Computed values

Formula; Symmetry; Method; Reflectivity (450 nm) [%]; Reflectivity (550 nm) [%]; Reflectivity (633 nm) [%]; Reflectivity (650 nm) [%]
AcRh2Si; Cmcm; r2SCAN; 49; 49; 52; 53
tetragonal SrIrPdGa2; I-4m2; r2SCAN; 48; 61; 59; 58
orthorhombic Ca2InSn5; Pbam; r2SCAN; 81; 83; 82; 82
orthorhombic Sr2AuGe3; Fmmm; r2SCAN; 43; 45; 40; 40
trigonal Ba2PtZn6; P-3m1; r2SCAN; 59; 64; 63; 64
LaPd5P; P4/mmm; r2SCAN; 46; 53; 50; 50
La2CuAgSi2; P-6m2; r2SCAN; 39; 42; 48; 50
cubic SrRh4Bi12; Im-3; r2SCAN+rVV10; 59; 61; 62; 61
cubic Sr2ZnFeO6; Fm-3m; r2SCAN+U; 27; 33; 43; 46
PtSi; P63/mmc; r2SCAN; 51; 50; 46; 48
monoclinic Ta2NiP; P21/m; r2SCAN; 48; 51; 53; 53
monoclinic YMg3Rh; P21/m; r2SCAN; 54; 60; 63; 64